Computed values

compound  space group  system  method  remark  result
P-3m1 MgAl2C2(10-11) on Pnma Bi2S3(100)  -  -  r2SCAN+rVV10  -  work of interfacial separation 0.58 J m⁻²; minimum interfacial distance 2.27 Å
MgCoRuGe  F-43m  -  r2SCAN  -  stiffness matrix element C11 260 GPa; stiffness matrix element C12 101 GPa; stiffness matrix element C44 93.5 GPa
C15 ZrCo2  -  -  EAM (force field)  without LO-TO splitting  highest-frequency Γ mode without LO–TO splitting 378 cm^-1
tetragonal Y2ScAl3  P4/mmm  -  r2SCAN  -  Y 4d PDOS per atom integrated over occupied states 2.3; occupied Y 4d band centre relative to EF -2.17 eV; Sc 3d PDOS per atom integrated over occupied states 1.9; occupied Sc 3d band centre relative to EF -1.93 eV; Al 3p PDOS per atom integrated over occupied states 2.2; occupied Al 3p band centre relative to EF -2.48 eV
tetragonal Zn2OS  I-42d  N replacing S, at the allowed chemical potentials that minimize its formation energy  r2SCAN with HSE06 band edges  -  formation energy with the Fermi level at midgap 2.00 eV
tetragonal calcium titanate  I4/mcm  +2.4% axial strain in the [100] direction  r2SCAN  doubtful  direction-averaged hole mass mh (harmonic mean) 1.891 m₀
rhombohedral Sb8Te9  R-3m  -  r2SCAN+rVV10  -  K0 33 GPa
rhombohedral Ba7Zr(BO3)6  R-3  Co replacing Zr, at the allowed chemical potentials that minimize its formation energy  r2SCAN with HSE06 band edges  -  formation energy with the Fermi level at midgap -0.61 eV
monoclinic Ge3SiC2  Cm  at p = 7.5 GPa  r2SCAN  -  N(E) within ~0.2 eV of EF 0.061 states/eV per atom
Cu on top of InGaAs2(110)  -  -  r2SCAN  -  interface energy 1.08 J m⁻²
orthorhombic La2AuTe  Cmcm  -  r2SCAN+rVV10  -  Te-site Vzz -2.40 ×10²¹ V/m²; η of the EFG at Te 0.62
tetragonal Hf4TiN4  I4/m  double counting: fixed, bands: r2scan, kelvin: 600  r2SCAN+DMFT at 600 K with a fixed double counting  -  percentage of magnetic-ion-derived states at the poorer edge of the DMFT gap Eg, reported as 0 if Eg is zero or set by a wide band 0.00 %